Computed values

At the HSE06 + SOC level, p-type conduction in In2CaF8 in C2/m (remark: The holes are so heavy that they may hop rather than move in bands, which the calculation assumes) shows a highest power factor over relaxation time (300 K) of 13 ×10¹⁰ W/(m K² s), a highest power factor over relaxation time (600 K) of 13 ×10¹⁰ W/(m K² s) and a highest power factor over relaxation time (900 K) of 12 ×10¹⁰ W/(m K² s).

According to r2SCAN + SOC, electron carriers in Hf(CN2)2 (hafnium carbodiimide) in Pbcn has a highest power factor over relaxation time (300 K) of 9.0 ×10¹⁰ W/(m K² s) and a highest power factor over relaxation time (600 K) of 22 ×10¹⁰ W/(m K² s).

According to r2SCAN + SOC, p-type conduction in PdNa2H2 in I4/mmm (remark: The undoped crystal's own electrons and holes change the coefficient by 10 μV/K or more up to 10²⁰ per cm³ at 300 K, up to 10²¹ at 600 K and up to 10²¹ at 900 K, and the second set's often at heavier doping and lower temperature too. Those values, of which some even have their sign reversed, hang on the overlap, and on giving electrons and holes the same relaxation time. r2SCAN can close a real gap. HSE06 gives these bands no gap) has a highest power factor over relaxation time (300 K) of 0.93 ×10¹⁰ W/(m K² s), a highest power factor over relaxation time (600 K) of 2.0 ×10¹⁰ W/(m K² s) and a highest power factor over relaxation time (900 K) of 2.0 ×10¹⁰ W/(m K² s).

According to r2SCAN + SOC, electrons in Ba2MgSeO6 in Fm-3m has a highest power factor over relaxation time (300 K) of 2.4 ×10¹⁰ W/(m K² s), a highest power factor over relaxation time (600 K) of 6.5 ×10¹⁰ W/(m K² s) and a highest power factor over relaxation time (900 K) of 12 ×10¹⁰ W/(m K² s).